Simulation summary

Q: What does r²SCAN+rVV10 give for tetragonal cobalt platinum sulfide Co2PtS3 in P4_2/mmc, No. 131?
A: The total magnetic moment per formula unit is 0.00 μB.